DFT results

compound; space group; theory; result
tetragonal CoCuSe₂; I-42d; r2SCAN+rVV10; formation energy per atom -0.2 eV per atom
trigonal GaGeMo; P3₂12; DFT-r2SCAN; "electric field gradient Vzz at Mo -3.91 ×10²¹ V/m²; asymmetry parameter η of the Mo EFG tensor 0.22; magnitude of the Mo quadrupole coupling constant 2.08 MHz; highest Mo NQR frequency 0.618 MHz; electric field gradient Vzz at Ga -6.81 ×10²¹ V/m²; asymmetry parameter η of the Ga EFG tensor 0.32"